Formula; Symmetry; Case; Functional; Remark; Calculated band gap [eV]; measured
triclinic Na2MgCd3Al2Te8; P1; -; HSE06; -; 2.24; -
monoclinic KAgHfS3; P2_1/m; -; HSE06; -; 1.82; -
cubic NbV2Al; Fm-3m; -; HSE06; -; 1.26; -
Lu1.8Bi0.2Sn2O7; Fd-3m; disordered solid solution; HSE06; -; 4.42; -
rhombohedral NaGa(CO3)2; R-3; -; r2SCAN; -; 4.64; -
tetragonal CdIrLi2; I4/mmm; -; LDA; -; 0.00; -
monoclinic NaSmP2S6; P2_1/c; -; HSEsol; 4f levels left out; 3.75; -
monoclinic Bi2Sb4Se3Te6; Cm; atomically thin sheet, 2 layers; r2SCAN+D3(BJ)-ATM; -; 0.65; -
V5S8; C2/m; -; r2SCAN; -; 0.00; -
triclinic Cd2Co3O8; P-1; -; HSE06; -; 2.33; -
LaCoGe; P213; -; r2SCAN; -; 0.00; -
monoclinic BaSi4O9; C2/m; -; PBE0; -; 7.39; -
triclinic NaCuCoF5; P-1; -; r2SCAN+U; -; 1.14; -
monoclinic CsIBr; C2/m; C2/m order with 50% unlike pairs; HISS; -; 3.50; -
rhombohedral Li4Np3S8; R-3m; -; HSE06; -; 2.38; -
GaAs; -; -; PBE0; -; 1.88; band gap = 1.43 eV (sphalerite, at Γ)
tetragonal RhPt9Cu2; P4/mmm; -; r2SCAN; -; 0.00; -
orthorhombic NiCu5Zn6; Cmmm; -; r2SCAN; -; 0.00; -
rhombohedral Fe3Ga2; R-3m; (11-20) facet, 6.1 Å film; HSE06; -; 0.00; -
triclinic FeTiF6; P-1; -; HSE06; -; 2.21; -
monoclinic Tl5ScS4; C2/m; -; HSE06; -; 0.79; -
cubic YMg2La; Fm-3m; -; LDA; -; 0.00; -
monoclinic La4MnSe7; Cm; -; HSE06; -; 1.47; -
orthorhombic Cd2HgSSe2; Cmc2_1; (110) facet, 12.8 Å film; rev-vdW-DF2; -; 0.95; -
orthorhombic Ge7SiO16; Cmmm; -; HSE06; -; 4.14; -
monoclinic Y4Ge5Si2; P2/m; -; HSE06; -; 0.00; -
rhombohedral YBO3; R-3c; -; r2SCANh; -; 6.78; -
orthorhombic MgZnSe2; Pmn2_1; -; DD-r2SCANH with spin-orbit coupling; -; 3.42; -
rhombohedral LuSc(BO3)2; R-3; -; HSE06; -; 6.59; -
monoclinic TlMoF4; C2/c; -; HSE06; -; 3.72; -
Cd2SnS4; I-4; -; SOGGA11-X; -; 4.20; -
orthorhombic CuAgC4N6; Amm2; +2% biaxial strain in the (001) plane, other dimensions held; r2SCAN0; -; 4.60; -